Simulation summary

Na2GaAlO4 (I-4); r²SCAN; volume of the conventional unit cell: 199.8 Å³; number of formula units Z: 2
B1 HoN; r²SCAN; volume of the conventional unit cell: 114.2 Å³; number of atoms in the cell: 8; volume per atom: 14.28 Å³
CuHP₂O₆ (No. 155); MACE-MPA-0 (machine-learned potential); volume of the conventional unit cell (hexagonal axes): 239.2 Å³; number of atoms in the cell: 30
H₃S₂ (No. 1); HSE06+D3; volume of the conventional unit cell (10 atoms): 166.2 Å³; volume per atom: 16.62 Å³
Al2CrS4 (Imma); r²SCAN; volume of the conventional unit cell (28 atoms): 510.4 Å³; volume per atom: 18.23 Å³
Sr2AgCuS4 (C2/m); r²SCAN; volume of the conventional unit cell (Z = 2): 383.7 Å³
TiTcO₄ (No. 12); r²SCAN+U; volume of the conventional unit cell: 256.3 Å³; number of formula units Z: 4; volume per atom: 10.68 Å³
VCr (No. 74); r²SCAN; volume of the conventional unit cell (Z = 4): 100.7 Å³
TaIr7 (P4/mmm); r²SCAN; volume of the conventional unit cell: 580.4 Å³; number of formula units Z: 5
CaMgRb2F6 (Fm-3m); PET-OMat-S (machine-learned potential); volume of the conventional unit cell: 640.7 Å³; number of formula units Z: 4
HfTi₂Se₂S₄ (No. 8); r²SCAN+D4; volume of the conventional unit cell (18 atoms): 389.9 Å³
AgCrO₄ (No. 14); r²SCAN; volume of the conventional unit cell (Z = 4): 341.5 Å³